1. C2H2N10Rb2 in P21/c: r²SCAN+rVV10 shifted to the HSE06 gap index of refraction along c at a wavelength of 589 nm 1.63, refractive index at 589 nm normal to the bc plane 1.75, refractive index at 589 nm for light polarized along b 1.80
2. TlBiTe₂ in R3̄m, no. 166: r²SCAN+rVV10, corrected for spin-orbit coupling formation energy -0.26 eV atom⁻¹
3. Sr₂PN₃ in Cmce, no. 64, 300 K: r²SCAN lattice contribution to the thermal conductivity along a within one grain of size 100 nm 5.2 W/m·K, grain-interior phonon thermal conductivity parallel to b at 100 nm grain size 2.8 W/m·K, intragrain lattice thermal conductivity along c for a grain size of 100 nm 3.6 W/m·K
4. Mn₂SnS₄ in Cmmm, no. 65: r²SCAN mean atomic volume 20.1 A^3/atom
5. Mn3Ga2Si3O12 in Ia-3d: r²SCAN+U computed E_gap 3.86 eV
6. KAsF₆ in R3̄m, no. 166, electron trapped by its own lattice distortion: r²SCAN trapping energy 1.80 eV, energy level below the conduction band minimum 4.14 eV, energy cost of the lattice distortion 2.34 eV, migration barrier 0.88 eV
7. Tl₄AgGaTe₄ in P4̄2m, no. 111: r²SCAN decomposition energy (negative if stable) 44 meV/atom
8. Rb2LiAl3H12 in R-3m: r²SCAN V_zz(Rb) 0.086 ×10²¹ V/m², η_Q(Rb) 0.00, size of the Rb NMR quadrupolar coupling C_Q 0.277 MHz, frequency of the uppermost Rb NQR line 0.139 MHz, V_zz(Li) -0.008 ×10²¹ V/m², η_Q(Li) 0.00
9. WMo₂Cr in F4̄3m, no. 216: r²SCAN mean atomic volume 14.7 A^3/atom
10. CaPd₂Zn₂ in I4/mmm, no. 139: r²SCAN (remark: metallic, and in good metals electrons carry most of the heat) B/G ratio 3.16, longitudinal wave velocity 4.28 km/s, shear-wave speed c_s 2.02 km/s, Debye velocity 2.27 km/s, characteristic Debye temperature Θ 256 K, minimum lattice thermal conductivity κ_min 0.66 W/m·K
11. NiCuCd₂Zn₂ in P4mm, no. 99: r²SCAN+rVV10 compression modulus 106 GPa
12. Hf₂AuP in R3̄m, no. 166: r²SCAN modulus of rigidity 62.7 GPa, Young's modulus (Y) 164 GPa, Poisson's ratio ν 0.31, density ρ 12.6 g/cc, bulk modulus 142 GPa, A_U 1.7
13. La2Ag3AuAl4 in P-4m2: r²SCAN average volume of lanthanum atoms by Bader partitioning 23.2 Å^3, average volume of silver atoms by Bader partitioning 28.3 Å^3, average volume of gold atoms by Bader partitioning 29.9 Å^3, average volume of aluminum atoms by Bader partitioning 12.7 Å^3
14. rock-salt ScAs in Fm-3m: r²SCAN energy below which phonons contribute half of the electrical resistivity at 77 K 27 meV
15. CoNi₃ in P3̄m1, no. 164: r²SCAN modulus of rigidity 105 GPa, Young's modulus (Y) 272 GPa
16. Li₄RhF₇ in F4̄3m, no. 216: r²SCAN+SOC r2SCAN+SOC band gap 2.29 eV
17. ZrRuGa in P6̄2m, no. 189: r²SCAN d_NN(Ru–Ga) 2.50 Å, d_NN(Zr–Ga) 2.75 Å
18. KNdW₂O₈(111̄) surface in C2/m, no. 12, top layer O, then O, O and WO₂: r²SCAN surface energy σ 0.70 J m-2
19. ZrTi4HfN6 in P3m1: r²SCAN density ρ 7.334 g/cc, avg. NN distance r_NN 2.158 Å, a-axis length 3.081 Å, c-axis lattice parameter 15.02 Å, Hf-site bond length averaged over the 6 nearest neighbours 2.213 Å
20. Ca₂CoO₃ in Immm, no. 71: HSE06 computed E_gap 2.43 eV
21. Sn₂Ge₂SeTe₃ in R3m, no. 160: PBEsol a-axis length 4.238 Å, c-axis lattice parameter 42.46 Å
22. Ag₇Cu in P4/mmm, no. 123, (110) biaxial strain, ε = -2%: r²SCAN DOS within ~0.2 eV of E_F 0.263 states/eV per atom, total energy per atom referenced to zero strain 5.729 meV/atom, average in-plane stress (σ_xx + σ_yy)/2 (tensile > 0) -2.859 GPa
23. L10 VPt, [001] axis strained uniaxially by -1%: PBEsol (remark: without LO-TO splitting) highest-frequency Γ mode without LO–TO splitting 238 cm-1
24. BaPF in Cmcm: r²SCAN (remark: metallic, and in good metals electrons carry most of the heat) B/G ratio 1.87, longitudinal wave velocity 4.30 km/s, shear-wave speed c_s 2.40 km/s, Debye velocity 2.68 km/s, characteristic Debye temperature Θ 282 K, minimum lattice thermal conductivity κ_min 0.64 W/m·K